{"formula": "SrMnCoAs2", "sg": "F222", "xc": "PBEsol+DMFT", "Sommerfeld parameter γ [mJ/(mol K²)]": 16.680}
{"formula": "La3Ir", "sg": "Cmcm", "xc": "DFT (r2SCAN)", "hull distance [meV atom⁻¹]": 49, "crystal binding energy relative to isolated atoms [eV/atom]": 5.21, "total DOS at the Fermi energy [per eV per atom]": 1.25, "bare linear specific-heat coefficient γb [mJ/(mol K²)]": 11.72, "mass density [g/cm^3]": 7.91, "DFT+SOC formation energy [eV/atom]": -0.473}
{"formula": "MnAu6Zn2", "sg": "C2/m", "xc": "DFT (r2SCAN)", "hull distance [meV atom⁻¹]": 58, "crystal binding energy relative to isolated atoms [eV/atom]": 3.13, "total DOS at the Fermi energy [per eV per atom]": 0.26, "bare linear specific-heat coefficient γb [mJ/(mol K²)]": 5.58, "mass density [g/cm^3]": 14.99, "DFT+SOC formation energy [eV/atom]": -0.166}
{"formula": "GaAl3N4", "sg": "Cm, no. 8", "xc": "DFT-PBEsol", "minimum optical phonon frequency ω_min at the Γ point (imaginary modes negative) [cm-1]": 182.4, "direction-averaged CLTE at 300 K [ppm/K]": 3.091, "Gruneisen gamma at 300 K": 0.747, "constant-pressure heat capacity at 300 K [J/(mol K)]": 127.68, "absolute entropy at 298.15 K [J/(mol K)]": 95.68}
{"formula": "NaCuIn2Te4", "sg": "I-42m, no. 121", "case": "element: Cu", "xc": "r²SCAN+rVV10, harmonic, at constant volume", "r2SCAN harmonic phonon heat capacity at 298 K [J/(mol K)]": 192.8}
{"formula": "Ba2CaCu2ZnO6", "sg": "P4/mmm, no. 123", "xc": "PBEsol+DMFT", "Sommerfeld parameter γ [mJ/(mol K²)]": 9.41}
{"formula": "WRh7", "sg": "Fm-3m, no. 225", "xc": "DFT (r2SCAN)", "hull distance [meV atom⁻¹]": 54, "crystal binding energy relative to isolated atoms [eV/atom]": 5.87, "total DOS at the Fermi energy [per eV per atom]": 0.87, "bare linear specific-heat coefficient γb [mJ/(mol K²)]": 16.48, "mass density [g/cm^3]": 13.49, "DFT+SOC formation energy [eV/atom]": -0.106}
{"formula": "LaInS3", "sg": "P21/m, no. 11", "xc": "r²SCAN+rVV10", "entropy of lattice vibrations at 50 K [J/(mol K)]": 23.0, "entropy of lattice vibrations at 100 K [J/(mol K)]": 62.5, "entropy of lattice vibrations at 200 K [J/(mol K)]": 127.0, "entropy of lattice vibrations at 298 K [J/(mol K)]": 171.5, "entropy of lattice vibrations at 600 K [J/(mol K)]": 255.5, "entropy of lattice vibrations at 1000 K [J/(mol K)]": 318.0}
{"formula": "Ca5Mg6", "sg": "C2/m, no. 12", "xc": "DFT (r2SCAN)", "hull distance [meV atom⁻¹]": 66, "crystal binding energy relative to isolated atoms [eV/atom]": 1.92, "total DOS at the Fermi energy [per eV per atom]": 0.64, "bare linear specific-heat coefficient γb [mJ/(mol K²)]": 16.6, "mass density [g/cm^3]": 1.71}
{"formula": "Sr3Ca12Zn", "sg": "P4/mmm, no. 123", "xc": "DFT (r2SCAN)", "hull distance [meV atom⁻¹]": 64, "crystal binding energy relative to isolated atoms [eV/atom]": 1.96, "total DOS at the Fermi energy [per eV per atom]": 1.20, "bare linear specific-heat coefficient γb [mJ/(mol K²)]": 45.1, "mass density [g/cm^3]": 1.97}
{"formula": "Ba6Au5P", "sg": "Immm, no. 71", "xc": "DFT (r2SCAN)", "hull distance [meV atom⁻¹]": 44, "crystal binding energy relative to isolated atoms [eV/atom]": 3.57, "total DOS at the Fermi energy [per eV per atom]": 0.71, "bare linear specific-heat coefficient γb [mJ/(mol K²)]": 20.0, "mass density [g/cm^3]": 8.10, "DFT+SOC formation energy [eV/atom]": -0.834}
{"formula": "Zn2Al2S5", "sg": "P21", "xc": "DFT (r2SCAN)", "entropy of lattice vibrations at 50 K [J/(mol K)]": 19.8, "entropy of lattice vibrations at 100 K [J/(mol K)]": 68.4, "entropy of lattice vibrations at 200 K [J/(mol K)]": 161.1, "entropy of lattice vibrations at 298 K [J/(mol K)]": 233.1, "entropy of lattice vibrations at 600 K [J/(mol K)]": 378.0, "entropy of lattice vibrations at 1000 K [J/(mol K)]": 490.5}
{"formula": "tetragonal BiOCl", "xc": "r²SCAN+rVV10", "Cv(50 K) [J/(mol K)]": 21.3, "Cv(100 K) [J/(mol K)]": 41.4, "Cv(200 K) [J/(mol K)]": 59.7, "Cv(298 K) [J/(mol K)]": 66.6, "Cv(600 K) [J/(mol K)]": 72.6, "Cv(1000 K) [J/(mol K)]": 74.1, "measured": "heat capacity = 74.04 J/(mol K) (298 K)"}
{"formula": "Ag2PdSn", "sg": "P4/mmm, no. 123", "xc": "DFT-PBEsol", "direction-averaged CLTE at 300 K [ppm/K]": 18.36, "Gruneisen gamma at 300 K": 2.887, "constant-pressure heat capacity at 300 K [J/(mol K)]": 103.16, "absolute entropy at 298.15 K [J/(mol K)]": 175.68}
{"formula": "Y3NiSn5", "sg": "P-62m, no. 189", "xc": "DFT (r2SCAN)", "hull distance [meV atom⁻¹]": 107, "crystal binding energy relative to isolated atoms [eV/atom]": 4.26, "total DOS at the Fermi energy [per eV per atom]": 0.63, "bare linear specific-heat coefficient γb [mJ/(mol K²)]": 13.41, "mass density [g/cm^3]": 6.94, "DFT+SOC formation energy [eV/atom]": -0.562}
{"formula": "ZrFeSi2", "sg": "Cmce", "xc": "DFT (r2SCAN)", "hull distance [meV atom⁻¹]": 32, "crystal binding energy relative to isolated atoms [eV/atom]": 5.53, "total DOS at the Fermi energy [per eV per atom]": 0.46, "bare linear specific-heat coefficient γb [mJ/(mol K²)]": 4.32, "mass density [g/cm^3]": 5.88}